Calculated properties

r2SCAN run on Ag2ZrF6 [C2/c] finished: heat of formation = -2.80 eV atom⁻¹
r2SCAN run on Sc4CoPd3 [P4/mmm] finished: heat of formation = -0.77 eV atom⁻¹
PBEsol run on Sc2B2AlN5 [R3m] finished: heat of formation = -0.59 eV atom⁻¹
r2SCAN+rVV10 run on In2TeO6 [P321] finished: heat of formation = -1.66 eV atom⁻¹
LDA run on ilmenite-type calcium metastannate (remark: doubtful: it includes the strain energy of another functional's geometry) finished: heat of formation = -2.69 eV atom⁻¹
r2SCAN run on RbCu4S3 [P4/mmm] finished: heat of formation = -0.52 eV atom⁻¹
PET-OMAD-S (machine-learned potential) run on InCdBiBr6 [P312] finished: heat of formation = -0.87 eV atom⁻¹
SevenNet-0 (machine-learned potential) run on RbLiPtF6 [P312] finished: heat of formation = -2.11 eV atom⁻¹
SCAN run on Pb4(BO3)2(SO4) [P2_1/c] finished: heat of formation = -1.77 eV atom⁻¹
r2SCAN+rVV10 run on RbTlIBr [P4/mmm] finished: heat of formation = -1.29 eV atom⁻¹
TM run on V4RhPt [F-43m] finished: heat of formation = -0.24 eV atom⁻¹
PBEsol run on LuFeC [P42/mmc] finished: heat of formation = -0.27 eV atom⁻¹
r2SCAN run on Tb3WO6(BO3) [P63] finished: heat of formation = -3.35 eV atom⁻¹
r2SCAN run on ZnGa2Se4 [P-42m] finished: heat of formation = -0.76 eV atom⁻¹
WC run on MgCdZn4Se6 [P3m1] finished: heat of formation = -0.69 eV atom⁻¹
PET-OMAD-S (machine-learned potential) run on Ta4ReMo2Ir [Pmmm] finished: heat of formation = -0.38 eV atom⁻¹
PBEsol run on Hf2TiSiO8 [P2/m] finished: heat of formation = -3.21 eV atom⁻¹
r2SCAN run on Hf12Sn3TcO32 [C2] finished: heat of formation = -3.27 eV atom⁻¹
r2SCAN run on K2Hg(SO4)2 [R-3m] finished: heat of formation = -1.63 eV atom⁻¹
PBEsol run on AgCu8 [I4/mmm] finished: heat of formation = 0.04 eV atom⁻¹
r2SCAN run on Ca3SnSe4 [P4/mmm] finished: heat of formation = -1.83 eV atom⁻¹
MACE-MPA-0 (machine-learned potential) run on Na3ClBr2 [P-3m1] finished: heat of formation = -1.77 eV atom⁻¹
r2SCAN run on YFeC [Imma] finished: heat of formation = -0.18 eV atom⁻¹
r2SCAN+rVV10 run on CuZnBr4 [I-4] finished: heat of formation = -0.66 eV atom⁻¹